Computed values

At the HSE06 level, Y6RuI10 (P-1, triclinic) shows a theoretical band gap of 0.68 eV.